Computed values

Q: What does r2SCAN+rVV10 give for a Mo$_3$Ga(100)/Zr$_3$GeO$_8$(001) junction?
A: The smallest cross-interface atomic separation is 2.03 Å and the interfacial dipole is -0.423 eV.